Calculated properties

HSE06 predicts that the (001) surface of Ni3Ru4 (space group C2/m, No. 12) (7.6 Å thin film) has a theoretical energy band gap of 0.00 eV.
r2SCAN gives Ba5Al5Sb (space group P-6m2) an ε′(633 nm) of 2.7 and an imaginary part of the dielectric function at 633 nm of 17.
r²SCAN+rVV10 gives P63/mcm Zr5Si3(10-10) on F-43m HfPdSn(110) a smallest cross-interface atomic separation of 2.76 angstrom and an interfacial dipole of -0.516 eV.
r2SCAN predicts that Ta7In2C6 (space group P-3m1) has a formation energy per atom of -0.58 eV per atom.
DD-RSH-CAM predicts that alpha-aluminum(III) oxide has a theoretical DD-RSH-CAM Eg(min. direct) − Eg(fundamental) of 0.00 eV.
r2SCAN gives CuCa4 (space group C2/m, No. 12) a CIELAB lightness L* of 89, a CIE a* of -2, a b* coordinate in CIELAB colour space of 11 and a metric chroma C*ab of 11.
r²SCAN with HSE06 band edges gives a V4As3/AlSb(001) stack (remark: this method failed its lab check) an n-type Schottky barrier of 1.10 eV and a p-type Schottky barrier of 0.47 eV.
r2SCAN gives Al7Ga4Pu3 (space group C2/m, No. 12) a ρ × λ (worst axis) of 55.5 ×10⁻¹⁶ Ω m².
r2SCAN predicts that YRuGa (space group Pnma) has a shear modulus μ of 37.1 GPa, a Young's modulus E of 101 GPa, a Poisson coefficient of 0.35, a theoretical density of 7.58 g cm⁻³, a hydrostatic bulk modulus of 114 GPa and a universal elastic anisotropy index of 0.13.
r²SCAN+rVV10 predicts that C16H8MnN10O4 (space group P21/c, No. 14) has a Js of 0.12 T.
r²SCAN+U predicts that KMo2P3O12 (space group C2, No. 5) has a formation energy per atom of -2.39 eV per atom.
HSE06 gives the (0001) surface of Ba6Sr8Ni (space group R-3) (13.9 Å film) (remark: doubtful: it includes the strain energy of another functional's geometry) an E_surf of 0.30 J m⁻².
HSE06 predicts that W2SiGe (space group P2/m, No. 10) has a formation energy per atom of 0.42 eV per atom.
r2SCAN gives NiPtAg2 (space group P4mm) a DOS at EF with SOC of 0.69 per eV per atom.
rev-vdW-DF2 gives RuTiW4Ta4 (space group P-1, No. 2) (remark: doubtful: it includes the strain energy of another functional's geometry) a formation energy per atom of -0.11 eV per atom.
PBEsol gives VRh2Ga (space group Fm-3m) a volume of 13.5 Å^3/atom.
r2SCAN gives Au3RhMg2 (space group Pm, No. 6) an unscreened Drude plasma frequency ħω_p of 5.11 eV, a minimum principal-axis bare plasma energy ħω_p,min of 4.94 eV, a plasmonic figure of merit −ε′/ε″ at 633 nm of 0.31, a solar absorptivity of the opaque material of 35 %, a visible light transmittance of a 10 nm film of 24 % and a hyperbolic spectral bandwidth Δ(ħω) of 0.00 eV.
r²SCAN+D3(BJ) predicts that a freestanding sheet of indium sesquitelluride (space group C2/m, No. 12) (2 ML) has a cleavage energy Ecl of 0.26 J m⁻².
r2SCAN gives SrAg2F11 (space group I4/mcm) an average volume of silver atoms by Bader partitioning of 10.3 Å^3, an average volume of strontium atoms by Bader partitioning of 16.9 Å^3 and an average volume of fluorine atoms by Bader partitioning of 14.8 Å^3.
r²SCAN+DMFT at 600 K with a fixed double counting and no 4f levels on trivalent Ce gives Ru3FeCe2 (space group R-3m, No. 166) an α(5000 nm) from DMFT of 38.3 per μm, a band gap in the paramagnetic state (DMFT optics) of 0.0 eV, a ∫σ_DMFT(ω)dω/∫σ_band(ω)dω for ħω below 0.5 eV of 106 %, a R(5000 nm) from DMFT of 88 % and a DMFT solar absorptance of a flat surface of 34 %.
HSE06 with r²SCAN's spin-orbit shift gives a BiTeCl/MoS2 van der Waals heterostructure a theoretical Eg(bottom layer) of 2.07 eV.
r²SCAN with HSE06 band edges predicts that the Li_Sr defect in ZnSrPF (space group P4/nmm, No. 129) (at the allowed chemical potentials that minimize its formation energy) has a ΔHf (EF = E_VBM + Eg/2) of 0.65 eV.
r2SCAN gives SnPdTi2 (space group I4/mmm, No. 139) a logarithmic derivative of the magnetic moment with respect to volume of 0.10.
r2SCAN predicts that BaSr2CaCu (space group P4/mmm) has an intensity reflection coefficient at 450 nm of 46 %, an intensity reflection coefficient at 550 nm of 69 %, an intensity reflection coefficient at 633 nm of 60 % and an intensity reflection coefficient at 650 nm of 60 %.
r2SCAN gives Y6GeAs3S2 (space group C2/m, No. 12) an occupied As 4s band center relative to the Fermi level of -11.07 eV, a number of 4p electrons per arsenic atom in filled states of 4.0, an occupied As 4p band center relative to the Fermi level of -2.96 eV, a number of 3p electrons per sulfur atom in filled states of 4.7 and an occupied S 3p band center relative to the Fermi level of -4.92 eV.
LDA predicts that aluminum monophosphide (space group P42/mnm, No. 136) ((100) plane strained biaxially by +3%, remaining dimensions unchanged) has a static relative permittivity of 10.7. In the lab, unstrained AlP (zincblende, F-43m) shows a static permittivity of 9.8.
r²SCAN with spin–orbit coupling gives electrons in the conduction band of famatinite Cu3SbS4 (space group I-42m, No. 121) (remark: The undoped crystal's own electrons and holes change the coefficient by 10 μV/K or more up to 10²⁰ per cm³ at 300 K, up to 10²¹ at 600 K and up to 10²¹ at 900 K, and the second set's often at heavier doping and lower temperature too. Those values, of which some even have their sign reversed, hang on the overlap, and on giving electrons and holes the same relaxation time. r2SCAN can close a real gap. HSE06 gives these bands a gap of 0.43 eV) a thermopower S with 1e+18 carriers/cm³ at 600 K of 41 μV K⁻¹, a thermopower S with 1e+19 carriers/cm³ at 600 K of 40 μV K⁻¹, a thermopower S with 1e+20 carriers/cm³ at 600 K of 28 μV K⁻¹ and a thermopower S with 1e+21 carriers/cm³ at 600 K of -49 μV K⁻¹.
r2SCAN predicts that SnGa2Pt8 (space group C2/m, No. 12) has a formation energy per atom of -0.39 eV per atom.
HSE06 with spin–orbit coupling gives hole carriers in SnBaGeO5 (space group C2/c, No. 15) a max. power factor/τ (T = 300 K) of 13 ×10¹⁰ W/(m K² s), a max. power factor/τ (T = 600 K) of 19 ×10¹⁰ W/(m K² s) and a max. power factor/τ (T = 900 K) of 20 ×10¹⁰ W/(m K² s).
r2SCAN gives WAgCa2O6 (space group P1, No. 1) an energy separation to the next valence band of the same spin of 0.16 eV.
MS1 predicts that Sc3Ga2N5 (space group C2/m, No. 12) ((010) plane strained biaxially by +1%) has a theoretical energy band gap of 1.62 eV.
r2SCAN gives Ti2MnNiPd2Al2 (space group P-4m2) a titanium electric field gradient (Vzz) of -0.81 ×10²¹ V/m², an asymmetry parameter of the electric field gradient at Ti of 0.72, a magnitude of CQ(Ti) of 4.85 MHz, a position of the highest-frequency peak in the titanium NQR spectrum of 0.983 MHz, a manganese electric field gradient (Vzz) of -0.21 ×10²¹ V/m² and an asymmetry parameter of the electric field gradient at Mn of 0.00.